Simulation summary

r2SCAN predicts that a dilute Sn solute in ZrTe in P-6m2 (remark: it replaces Te) has a solution energy referenced to the solute chemical potential at saturation of 0.71 eV and a volume difference relative to the pure host of 1.7 Å³ per solute atom.
r2SCAN gives a dilute Cu solute in TiSb2 in I4/mcm (remark: it replaces Ti) a solution energy referenced to the solute chemical potential at saturation of 1.27 eV and a volume difference relative to the pure host of 1.6 Å³ per solute atom.
r2SCAN predicts that dilute-limit Cr incorporation in L12 GaFe3 (remark: it replaces Fe) has a solution energy referenced to the solute chemical potential at saturation of 0.93 eV, a volume difference relative to the pure host of 3.6 Å³ per solute atom and a magnetic moment of the solute atom of 2.2 Bohr magnetons.
r2SCAN gives a dilute boron-for-germanium substitution in hexagonal Y5Ge3 in P63/mcm a solution energy referenced to the solute chemical potential at saturation of 0.99 eV and a volume difference relative to the pure host of -11.1 Å³ per solute atom.
r2SCAN gives a dilute Ga solute in Sc5Ge4 in Pnma (remark: it replaces Ge) a solution energy referenced to the solute chemical potential at saturation of 0.43 eV and a volume difference relative to the pure host of 0.6 Å³ per solute atom.
r2SCAN+rVV10 gives a dilute Mo solute in CaAuBi in F-43m (remark: it replaces Ca) a solution energy referenced to the solute chemical potential at saturation of 2.74 eV, a volume difference relative to the pure host of -6.1 Å³ per solute atom and a magnetic moment of the solute atom of 3.0 Bohr magnetons.
r2SCAN predicts that dilute-limit Si incorporation in orthorhombic In2AuCa in Cmcm (remark: it replaces In) has a solution energy referenced to the solute chemical potential at saturation of 0.74 eV and a volume difference relative to the pure host of -9.3 Å³ per solute atom.
r2SCAN predicts that dilute-limit Al incorporation in η-Ni2Ti4O (remark: it replaces Ti) has a solution energy referenced to the solute chemical potential at saturation of 0.10 eV and a volume difference relative to the pure host of -4.1 Å³ per solute atom.
r2SCAN predicts that a dilute Ni solute in δ-AuSn in P63/mmc (remark: it replaces Au) has a solution energy referenced to the solute chemical potential at saturation of 0.23 eV and a volume difference relative to the pure host of -13.8 Å³ per solute atom.